Computed values

[HSE06 hybrid DFT] Ga3BP4 (space group I-42m), Fmm2 order (remark: doubtful: it includes the strain energy of another functional's geometry): energy relative to the ordered P-4m2 structure = -59.23 meV/atom